Within r²SCAN+rVV10, SbSe2 [P-3m1] is found to have a bulk modulus of 32 GPa.

TaNbC2 [R-3m] was studied in r2SCAN, where its quadrupole coupling size (Nb) equals 1.85 MHz, its highest NQR line (Nb) equals 0.308 MHz and its field gradient Vzz (C) equals 0.01 ×10²¹ V/m².

L12 NbAl3 was studied in HISS+SOC (remark: without LO-TO splitting), where its highest zone-center phonon equals 358 cm⁻¹.

Within r²SCAN+rVV10, Er2SiBr2 [P-3m1] (remark: 4f levels left out) is found to have an energy above hull of 0.0 meV/atom and a density of 6.27 g/cm³.

Hg2RhF8 (mercury rhodium fluoride) [P-1] was studied in r2SCAN, where its mean Bader basin volume (Hg) equals 17.1 Å³, its mean Bader basin volume (Rh) equals 10.5 Å³ and its mean Bader basin volume (F) equals 13.5 Å³.

Cs2BaPa2O7 (cesium barium protactinium oxide) [I4/mmm] was studied in r2SCAN, where its energy above hull equals 0.0 meV/atom, its cohesive energy equals 6.31 eV/atom, its density equals 6.88 g/cm³ and its formation energy with spin-orbit coupling equals -3.318 eV/atom.

a cubic Cu2O(111)/6H SiC(0001)A heterostructure, fit 2 was studied in r²SCAN+rVV10 with HSE06 band edges, where its valence offset (film less substrate) equals 0.580 eV and its conduction offset (film less substrate) equals -0.383 eV.

The (10-12) facet of SrAg2S2 (strontium silver sulfide) [P-3m1] (S termination above Ag) was studied in r2SCAN, where its outer atoms move out from slab middle (S) equals 0.02 Å.